{"compound": "LiNi2Br6", "space_group": "C2/m", "method": "HSE06", "calculated Eg (one spin channel) [eV]": 3.25}
{"compound": "Sr7LaFe8O24", "space_group": "No. 221", "method": "HSE06", "calculated Eg (one spin channel) [eV]": 2.03}
{"compound": "RbCaRu2O8", "space_group": "No. 164", "method": "HSE06", "calculated Eg (one spin channel) [eV]": 3.99}
{"compound": "AgCu3Ni4O12", "space_group": "No. 204", "method": "HSE06", "calculated Eg (one spin channel) [eV]": 2.11}
{"compound": "Am5V2O12", "space_group": "C2/m", "method": "HSE06", "calculated Eg (one spin channel) [eV]": 2.80}
{"compound": "KSr(CO3)2", "space_group": "No. 15", "method": "HSE06", "calculated Eg (one spin channel) [eV]": 7.40}
{"compound": "TlMnTc2O8", "space_group": "No. 12", "method": "HSE06", "calculated Eg (one spin channel) [eV]": 2.26}
{"compound": "Sr2Co2O5", "space_group": "No. 6", "method": "HSE06", "calculated Eg (one spin channel) [eV]": 3.00}
{"compound": "Sr2Rh2O7", "space_group": "No. 227", "method": "HSE06", "calculated Eg (one spin channel) [eV]": 2.61}
{"compound": "K6NbP4", "space_group": "No. 186", "method": "HSE06", "calculated Eg (one spin channel) [eV]": 2.06}
{"compound": "BaSc(BO3)2", "space_group": "No. 148", "method": "HSE06", "calculated Eg (one spin channel) [eV]": 7.13}
{"compound": "Sr7YbIr2O12", "space_group": "No. 155", "method": "HSE06", "calculated Eg (one spin channel) [eV]": 3.87}
{"compound": "SrYMn2O6", "space_group": "Pmn21", "method": "HSE06", "calculated Eg (one spin channel) [eV]": 4.58}
{"compound": "Cu6ScO8", "space_group": "No. 225", "method": "HSE06", "calculated Eg (one spin channel) [eV]": 2.55}